Simulation summary

tetragonal Tl2AgNiF5 (P4/mmm, No. 123)
functional: r2SCAN+U
cell volume V (9 atoms): 146.6 Å³

orthorhombic Cd3Ti2O7 (Cmc21, No. 36)
functional: r2SCAN
cell volume (Z = 4): 560.6 Å³

BaFeF4 (Cmc21)
functional: r2SCAN+D4
volume of the unit cell (24 atoms): 360.0 Å³
volume per atom: 15.00 Å³

rhombohedral LiSbO3 (R-3c, No. 167)
functional: HSE06
unit-cell volume (hexagonal axes): 309.6 Å³
number of atoms in the cell: 30

orthorhombic SrAg2SiS4 (I222, No. 23)
functional: PET-OMat-S (machine-learned potential)
conventional cell volume (Z = 2): 359.3 Å³

trigonal LiThSnP3 (P-3m1, No. 164)
functional: r2SCAN+rVV10
cell volume V (Z = 2): 294.1 Å³

monoclinic Ga2Al4InP7 (Cm, No. 8)
functional: PET-OMat-S (machine-learned potential)
conventional cell volume (28 atoms): 604.1 Å³

tetragonal CaRuC (P4/nmm, No. 129)
functional: HISS
cell volume: 114.6 Å³
number of formula units Z: 2